First-principles data

Rh2CuAl in Fm-3m was studied in HSEsol, where its lowest zone-center optical phonon frequency (negative if imaginary) equals 199.3 1/cm. Y3Ru2Ni in P4/mmm was studied in HSE06, where its lowest zone-center optical phonon frequency (negative if imaginary) equals 64.23 1/cm.